## tetragonal LaPdCuGa2 (P4/nmm)
r²SCAN results
volume of the unit cell (10 atoms): 190.7 Å³

## cubic Nb (Im-3m)
GGA-PBE results
unit cell volume (2 atoms): 36.24 Å³

## tetragonal Ag4BN2Cl (P4/mmm)
PET-OMAD-S (machine-learned potential) results
unit-cell volume (8 atoms): 123.3 Å³

## KLaTe2 (R-3m)
DFT-LDA results
unit cell volume (hexagonal axes, Z = 3): 434.9 Å³
volume per atom: 36.24 Å³

## orthorhombic LaPdGa2Si (Imm2)
GGA-PBEsol results
volume of the unit cell (Z = 2): 184.8 Å³

## rhombohedral Sr2STe (R-3m)
r²SCAN results
unit cell volume (hexagonal axes): 388.8 Å³
number of formula units Z: 3

## Ti2TaAl9 (Fmmm)
r2SCAN+D3(BJ) results
volume of the conventional unit cell: 738.3 Å³
number of atoms in the cell: 48

## beryl (Be3Al2Si6O18)
SCAN results
unit cell volume (58 atoms): 673.4 Å³

## hexagonal Sn2GeO3 (P-6m2)
GGA-PBEsol results
volume of the unit cell: 86.30 Å³
number of atoms in the cell: 6

## CaO2 (Pna21)
r²SCAN results
unit cell volume: 150.1 Å³
number of atoms in the cell: 12
volume per atom: 12.51 Å³

## monoclinic Ac5Zr2O12 (C2/m)
r²SCAN results
unit cell volume: 663.1 Å³
number of atoms in the cell: 38

## Ti2ZrSiGe5 (C2)
r²SCAN results
cell volume (18 atoms): 294.1 Å³

## monoclinic AgHgVO4 (C2/c)
r²SCAN results
volume of the conventional unit cell: 407.4 Å³
number of atoms in the cell: 28
volume per atom: 14.55 Å³

## RbY(TeO3)2 (Pnma)
RPBE results
volume of the unit cell (40 atoms): 851.2 Å³

## orthorhombic SnGeSi (Imm2)
vdW-DF-cx results
unit-cell volume (6 atoms): 121.9 Å³

## L12-ordered Fe3Pt
GGA-PBE results
unit cell volume (Z = 1): 52.11 Å³
volume per atom: 13.03 Å³